First-principles data

hybrid DFT (HSE06) predicts that the $\mathrm{C_{O}}$–$\mathrm{Sc_{Zr}}$ center in monoclinic ZrO$_2$ has a net spin moment (charge +5) of 0 μB, a net spin moment (charge +1) of 2 μB and a net spin moment (charge -3) of 0 μB.
DFT (r2SCAN) gives tetragonal Y$_2$As (P4/nmm) a density of 5.650 g/cm³, a mean distance to the nearest neighbour of 2.975 Å, a lattice constant a of 4.278 Å, a lattice constant c of 8.117 Å and a mean distance from the As site to its 9 nearest neighbours of 3.086 Å.
r²SCAN+rVV10 gives monoclinic NaPb$_2$ScCl$_8$ (P2/m) an energy of formation of -1.88 eV per atom.
DFT (r2SCAN) gives tetragonal BaSrTi$_2$O$_6$(100) surface (I4mm) (top layer half a layer of O, then BaSrTi$_2$O$_2$) an outer atoms move out from slab middle (O) of -0.29 Å.
r²SCAN shifted to the HSE06 gap with spin–orbit coupling gives CaBi2HfO6 (R3) a refractive index at 589 nm (across c) of 2.38 and a refractive index at 589 nm (along c) of 2.31.
DFT (r2SCAN) gives cubic Fe$_7$Rh (Im-3m) a states at the Fermi level per eV per atom of its element (Fe 3d) of 0.73 and a states at the Fermi level per eV per atom of its element (Rh 4d) of 0.25.
hybrid DFT (HSE06) predicts that Al on Hf's site next to Si on Hf's site in monoclinic HfO2 (P21/c) (remark: the host may rearrange around Al_Hf–Si_Hf(+1)) has a transition level above valence band (+1/0) of 0.59 eV and a transition level below conduction band (+1/0) of 5.10 eV.
PET-OMat-S (machine-learned potential) predicts that the point defect $\mathrm{Zn_{In}}$ (next to 4 As) in orthorhombic In$_2$PAs (Pmn2$_1$) (1 in 16) has a substitution energy of 0.33 eV.
DFT (r2SCAN) predicts that tetragonal Ni$_6$GaGe (P4/mmm) has a volume of 11.1 Å³ per atom.
DFT (r2SCAN) predicts that orthorhombic TiCu$_2$Au(201) surface (Pmmn) has a surface energy of 1.59 J/m².
DFT (r2SCAN) predicts that monoclinic BaHf$_2$O$_5$ (C2/m) has an elastic constant (C44) of 81.6 GPa, an elastic constant (C55) of 47.6 GPa, an elastic constant (C66) of 58.0 GPa, an elastic constant (C15) of 0.8 GPa, an elastic constant (C25) of -7.5 GPa and an elastic constant (C35) of -11.4 GPa.
r²SCAN+rVV10 predicts that monoclinic CuGeO$_3$ (C2/m) (at 300 K) has a median speed (heat carriers along the best direction) of 2.7 km/s and a median lifetime (heat carriers along the best direction) of 9.5 ps.
DFT (PBEsol) predicts that tetragonal AgCd$_2$AlTe$_4$ (I-42m) (+1.5% biaxial strain in the (001) plane) has a lowest optical phonon at the zone centre (negative if imaginary) of 33.28 cm⁻¹.
DFT (r2SCAN) gives cubic Zr$_4$Ir$_7$Ga$_6$ (Im-3m) a magnetisation of 0.035 T and a spin polarisation at Fermi level of 9 %.
r²SCAN with spin–orbit coupling predicts that rock-salt RhH has an orbital moments (spins along a, Rh) of 0.034 μB.
DFT (r2SCAN) predicts that the point defect $\mathrm{Co_{Cu}}$ in cubic ZrRh$_2$Cu (Fm-3m) (1 in 8) (remark: doubtful: the run may have ended in a false, metastable or unconverged electronic or spin state) has a substitution energy of 0.39 eV.